DFT results

Within HSE06, Nd2Sn2O7 (Fd-3m) (remark: 4f levels left out) is found to have a theoretical energy band gap of 4.4 eV. Measurements on Nd2Sn2O7 (Fd-3m) find a band gap of 3.5 eV (pyrochlore).
EuAu2(SO4)4 (C2/m) was studied in r2SCAN, where its theoretical energy band gap equals 0.0 eV.
IO3RbU (P21/m, no. 11) was studied in r2SCAN+rVV10, where its theoretical energy band gap equals 1.6 eV.
HfMnCoRh (F-43m) was studied in PBEsol+DMFT, where its theoretical energy band gap equals 0.0 eV.